Calculated properties

DFT-PBEsol gives GaCoFeRu (F-43m, No. 216) an electronic density of states near the Fermi level (within about 0.4 eV) of 0.797 states/eV per atom, a spin polarisation in the vicinity of the Fermi level of 23.61 %, a Hill shear modulus of 87.98 GPa, a Hill-averaged Young's modulus of 233.4 GPa, an elastic modulus C11 of 290.9 GPa and an elastic modulus C12 of 190.6 GPa.